## SrZn₅ intermetallic in P6/mmm, No. 191
PET-OMat-S (machine-learned potential) results
volume of the unit cell: 114.6 Å³
number of formula units Z: 1
volume per atom: 19.11 Å³

## SnC6Si in I-4
DFT (PBEsol) results
volume of the unit cell: 140.5 Å³
number of atoms in the cell: 16

## dicobalt boride (Co₂B) in I4/mcm, No. 140
r2SCAN meta-GGA results
volume of the unit cell: 103.1 Å³
number of formula units Z: 4

## Zr₂AuGa intermetallic in Pmmm, No. 47
HISS+SOC results
volume of the unit cell (4 atoms): 75.92 Å³

## Li₂PdPtIn intermetallic in R3m, No. 160
r2SCAN meta-GGA results
volume of the unit cell (hexagonal axes, Z = 3): 233.6 Å³

## Zr2CrIr in Cmmm
r2SCAN meta-GGA results
volume of the unit cell (Z = 2): 140.9 Å³

## LiCu3O2 in Ibam
r2SCAN meta-GGA results
volume of the unit cell: 262.6 Å³
number of formula units Z: 4

## CuNi3O4 in Fmmm
r2SCAN+rVV10 results
volume of the unit cell (Z = 4): 314.5 Å³

## ZrRuAs in P-62m
r2SCAN meta-GGA results
volume of the unit cell: 147.7 Å³
number of formula units Z: 3

## manganese cobalt rhodium arsenide Mn₂CoRhAs₂ in Pm, No. 6
r2SCAN meta-GGA results
volume of the unit cell (Z = 3): 254.5 Å³

## Ti₂SiGe in C2/m, No. 12
PET-MAD-S 1.6 (machine-learned potential) results
volume of the unit cell (8 atoms): 121.5 Å³

## W₂SeTe₃ in P3m1, No. 156
rev-vdW-DF2 results
volume of the unit cell: 145.0 Å³
number of atoms in the cell: 6

## cesium lithium manganese hydride Cs₂LiMnH₆ in P3̄m1, No. 164
r2SCAN meta-GGA results
volume of the unit cell (Z = 1): 163.6 Å³

## Sc2RhIr11Sn2B2 in Cm
r2SCAN meta-GGA results
volume of the unit cell (Z = 2): 519.1 Å³

## Sc3SnC in Pm-3m
SevenNet-l3i5 (machine-learned potential) results
volume of the unit cell: 93.31 Å³
number of atoms in the cell: 5

## covellite CuS in P63/mmc
DFT-LDA results
volume of the unit cell: 189.5 Å³
number of atoms in the cell: 12

## Cr3Si-type Ti₃Pt
r2SCAN meta-GGA results
volume of the unit cell: 127.6 Å³
number of formula units Z: 2
volume per atom: 15.95 Å³

## titanium disulfide (TiS₂) in I4̄2d, No. 122
PET-OMat-S (machine-learned potential) results
volume of the unit cell (12 atoms): 329.8 Å³
volume per atom: 27.48 Å³

## LaIrSn3 in I4mm
PET-OMAD-S (machine-learned potential) results
volume of the unit cell (Z = 2): 245.7 Å³

## MgAg₂SiS₄ in I4̄, No. 82
SevenNet-0 (machine-learned potential) results
volume of the unit cell (Z = 2): 356.3 Å³
volume per atom: 22.27 Å³

## TaIr₂Ag intermetallic in Fm3̄m, No. 225
RPBE results
volume of the unit cell (16 atoms): 259.9 Å³

## Au3Zn5Cu3 in Cm
DFT (PBEsol) results
volume of the unit cell: 305.7 Å³
number of atoms in the cell: 22

## barium scandium silver oxide Ba₂ScAgO₄ in P4/mmm, No. 123
vdW-DF3-opt1 results
volume of the unit cell: 141.0 Å³
number of formula units Z: 1

## cesium mercury fluoride Cs₂Hg₃F₆ in I4/mmm, No. 139
r2SCAN meta-GGA results
volume of the unit cell: 515.5 Å³
number of formula units Z: 2